At the PET-OMat-S (machine-learned potential) level, Pb3 S2 Se1 (space group Immm, #71) shows a cell volume V of 336.8 Å³, a number of atoms in the cell of 12 and a volume per atom of 28.07 Å³.
At the PET-OMAD-S (machine-learned potential) level, Sn2GePb5 (space group Cmm2) shows a volume of the conventional unit cell (Z = 2) of 594.3 Å³.
According to PET-OMat-S (machine-learned potential), Ge1 Pt4 Si3 (space group Pm, #6) has a unit cell volume of 125.6 Å³ and a number of formula units Z of 1.
According to r²SCAN, YFe4Si6 (space group I-42m) has a unit-cell volume of 302.1 Å³ and a number of formula units Z of 2.
According to rev-vdW-DF2, scheelite-type BaWO4 (space group I41/a) has a cell volume V (24 atoms) of 403.0 Å³.
According to r²SCAN, As7 Ba3 La1 Ni8 Si1 (space group P4mm, #99) has a unit-cell volume of 386.8 Å³ and a number of atoms in the cell of 20.
At the r²SCAN level, MgPd9TlPb intermetallic (space group I4mm, #107) shows a unit cell volume (Z = 2) of 389.3 Å³.
According to r²SCAN, V3Cr2 (space group R-3m) has a unit-cell volume (hexagonal axes) of 185.5 Å³ and a number of atoms in the cell of 15.